DFT results

- Hf$_2$TiSe$_6$ (R$\bar{3}$, No. 148): HSE06+D3 unit cell volume (hexagonal axes, 27 atoms) 659.2 Å³, volume per atom 24.42 Å³
- RbCuZrS$_3$ (Cmcm, No. 63): DFT (r2SCAN) unit cell volume (Z = 4) 548.4 Å³, volume per atom 22.85 Å³